Computed values

Calculations on Sc6Sb2AsSe3 in C2/m with r2SCAN yield a permittivity at 633 nm (ε1) of 5.4 and a permittivity at 633 nm (ε2) of 8.3.
With r2SCAN, we obtain for Ca6RhAg2 intermetallic in P-62m a permittivity at 633 nm (ε1) of -7.8 and a permittivity at 633 nm (ε2) of 10.
Calculations on NbMn4Al intermetallic in F-43m with r2SCAN yield a permittivity at 633 nm (ε1) of -4.1 and a permittivity at 633 nm (ε2) of 33.
Calculations on MgGa3Sn in Pmmn with r2SCAN yield a permittivity at 633 nm (ε1) of -31 and a permittivity at 633 nm (ε2) of 33.
Calculations on EuFe4Al8 intermetallic in I4/mmm with r2SCAN yield a permittivity at 633 nm (ε1) of 0.71 and a permittivity at 633 nm (ε2) of 16.
With r2SCAN, we obtain for Sc2Co3Pt intermetallic in P6_3/mmc a permittivity at 633 nm (ε1) of -3.2 and a permittivity at 633 nm (ε2) of 25.
Calculations on Hf2AgZn16 intermetallic in R3m with r2SCAN yield a permittivity at 633 nm (ε1) of 5.6 and a permittivity at 633 nm (ε2) of 27.
With r2SCAN+rVV10, we obtain for ScHf3Te8 (scandium hafnium telluride) in R-3m a permittivity at 633 nm (ε1) of -0.53 and a permittivity at 633 nm (ε2) of 13.
Calculations on Ca3Co8B6 (calcium cobalt boride) in Fmmm with r2SCAN yield a permittivity at 633 nm (ε1) of 0.70 and a permittivity at 633 nm (ε2) of 18.
With r2SCAN, we obtain for Sc3NiRu2Ga3 in P-62m a permittivity at 633 nm (ε1) of 1.2 and a permittivity at 633 nm (ε2) of 17.
With r2SCAN, we obtain for ScZrGa4 in Immm a permittivity at 633 nm (ε1) of 5.4 and a permittivity at 633 nm (ε2) of 19.
Calculations on SmAuIn intermetallic in P-62m with r2SCAN yield a permittivity at 633 nm (ε1) of 2.9 and a permittivity at 633 nm (ε2) of 22.
With r2SCAN, we obtain for Hf3ZrAg2 in P4mm a permittivity at 633 nm (ε1) of 2.1 and a permittivity at 633 nm (ε2) of 20.
Calculations on ScPd8Ag2 intermetallic in C2/m with r2SCAN yield a permittivity at 633 nm (ε1) of -5.6 and a permittivity at 633 nm (ε2) of 24.
With r2SCAN, we obtain for LaScNi2Ga2 intermetallic in P-3m1 a permittivity at 633 nm (ε1) of -3.4 and a permittivity at 633 nm (ε2) of 13.
With r2SCAN, we obtain for LiSc2Ir intermetallic in Fm-3m a permittivity at 633 nm (ε1) of 5.1 and a permittivity at 633 nm (ε2) of 13.